DFT results

HSE06, on the structure from r2SCAN run on rhombohedral zinc hafnium fluoride ZnHfF6 [No. 148] finished: high-frequency dielectric constant (HSE06) = 2.11
HSE06, on the structure from r2SCAN run on double perovskite Ba2ScSbO6 finished: high-frequency dielectric constant (HSE06) = 3.99
HSE06, on the structure from r2SCAN+rVV10 run on monoclinic ordered KBr0.5Cl2.5 [No. 11] finished: high-frequency dielectric constant (HSE06) = 3.20